First-principles data

When tetragonal GeIn (P4/mmm, tetragonal) is calculated with AM05, the unit cell volume is 44.16 Å³ and the number of atoms in the cell is 2.
When SeO (Ama2) is calculated with r²SCAN+D4, the unit cell volume (Z = 4) is 138.7 Å³.
We ran r²SCAN+rVV10 on trigonal Bi<sub>2</sub>Mg<sub>2</sub>Pu (P-3m1, trigonal) and found that its volume of the unit cell (5 atoms) is 149.2 Å³.
We ran vdW-DF2 on tetragonal Fe<sub>2</sub>PSiY (I4mm, tetragonal) and found that its unit cell volume is 152.5 Å³ and its number of formula units Z is 2.